Simulation summary

We ran r²SCAN+rVV10 on RbBS8 (C2, No. 5) and found that its formation energy is -0.39 eV/atom.

When NaGe2N3 (Cmc21) is calculated with HSE06, the formation energy is -0.24 eV/atom.